Computed values

Crystal, Symmetry, Case, Functional, Remark, Result, lab value
CuBe2BS4, I-42m, -, HSE, -, ΔHf -0.8 eV/atom, -
BaAc2Mn2O7, I4/mmm, -, HSE, -, theoretical band gap in one spin channel 4.80 eV, -
V3Pd6Pt2, P-1, -, r²SCAN, -, V 3d partial density of states at the Fermi level per eV per V atom 1.51; Pd 4d partial density of states at the Fermi level per eV per Pd atom 0.46; Pt 5d partial density of states at the Fermi level per eV per Pt atom 0.47, -
Ta3Re, Fm-3m, -, "Ziman's formula (on r²SCAN's electron-phonon coupling, with PBEsol's spin-orbit correction)", -, r2SCAN phonon-limited temperature coefficient of resistivity α at 300 K with any correction for spin-orbit coupling 0.360 % per K, -
Sc6Te2Se, C2/m, (100) surface, r²SCAN+rVV10, -, γ_surf 1.1 J/m^2, -
Ta4FeGe, P4/nbm, -, r²SCAN, -, shear elastic modulus 120 GPa; Young modulus 303 GPa, -
Pd8CuAs2, Cm, -, r²SCAN, -, absolute value of the nuclear quadrupole coupling constant of arsenic 30.3 MHz; highest NQR transition frequency for As 17.1 MHz, -
PbIBr, Pnma, "Tl-on-Pb substitution (Tl(Pb)), in the growth that favours it most", r²SCAN+rVV10 with HSE06 band edges, -, formation energy in the +1 charge state with the Fermi level at the valence band maximum 1.31 eV; formation energy in the 0 charge state with the Fermi level at the valence band maximum 1.76 eV; formation energy in the -1 charge state with the Fermi level at the valence band maximum 2.30 eV, -
Rh2PdSn4, R-3m, -, r²SCAN, -, Rh–Sn nearest-neighbor distance 2.63 Å; Pd–Sn nearest-neighbor distance 2.78 Å, -
Co2Fe4TeSe5, Pm, "gap: HSE06, wavelength: 193, period: 100, width: 30, height: 150", "Meep, on r²SCAN with the gap of HSE06", -, wire-grid polarizer extinction ratio at 193 nm 42.8 dB; wire-grid polarizer transmittance at 193 nm 29 %, -
YScO2S, P4mm, -, r²SCAN shifted to the HSE06 gap, -, n(E ⊥ c) at 589 nm 2.16; nc(589 nm) 2.17, -
HfTaAl6, P4/mmm, -, r²SCAN, -, shear elastic modulus 107 GPa; Young modulus 251 GPa; lateral contraction ratio ν 0.17; calculated density 6.64 g/cm3; bulk modulus under hydrostatic loading 128 GPa; Ranganathan–Ostoja-Starzewski anisotropy index 0.28, -
TiN(001) on Ti2N(110) (anti-rutile structure), -, -, r²SCAN+rVV10, -, "ideal work of separation 2.14 J/m^2; min(W_sep, 2γ_metal) 2.14 J/m^2; contact angle 78 degrees; interfacial distance 2.01 Å", -
In4Al2PSb5, P3m1, -3% biaxial strain in the (0001) plane, r²SCAN, -, lattice strain Δd/d0 of the (0001) planes 1.548 %, -
V4C3, Cmmm, spin-orbit: if heavy, r²SCAN with the coupling to phonons, -, "Sommerfeld coefficient γ (r2SCAN, SOC-corrected where applicable) 15.81 mJ/(mol K²)", -
Ta12.3Ti9.7Bi6.5Zr3.9O67.6 glass, -, -, r²SCAN with HSE06's shift, a learned potential made the glass, theoretical Tauc-plot optical bandgap 4.05 eV; refractive index n at λ = 633 nm 2.274, -
ordered Mg0.25Hg0.75Te, P-43m, Te self-interstitial (Te(i)), r²SCAN+rVV10 with HSE06 band edges, -, "E_ZPL (hole capture, initial charge +1) 0.43 eV; Franck-Condon shift dFC for capture of a hole by a center of charge +1 0.71 eV", -
C14H18N6, P-1, -, r²SCAN+rVV10, -, E(VB) − E(VB−1) 0.16 eV, -
monoclinic K2TeCl6 (10-2) surface, -, -, r²SCAN+rVV10, -, VBM depth below vacuum 6.6 eV, -
PtP2S6, C2, conduction-band electrons, HSE06 with spin–orbit coupling, -, highest power factor normalised by the relaxation time at 300 K 18 ×10¹⁰ W/(m K² s); highest power factor normalised by the relaxation time at 600 K 32 ×10¹⁰ W/(m K² s); highest power factor normalised by the relaxation time at 900 K 35 ×10¹⁰ W/(m K² s), -
LaAuOS, Cmme, -, r²SCAN, -, theoretical bandgap 1.2 eV, -
La3IrIn5, P-62m, -, r²SCAN, -, CIELAB lightness L* 78; colour parameter a* 1; color parameter b* -1; C*ab 1, -
Cu2MnAl Heusler alloy, -, -, SCAN, -, magnetization M 0.9 Bohr magnetons per atom, saturation moment per atom = 0.9 μB
NiRuP6, C2/m, -, r²SCAN, -, single-crystal elastic constant C44 101 GPa; single-crystal elastic constant C55 109 GPa; single-crystal elastic constant C66 99.3 GPa; single-crystal elastic constant C15 -5.6 GPa; single-crystal elastic constant C25 -0.3 GPa; single-crystal elastic constant C35 6.3 GPa, -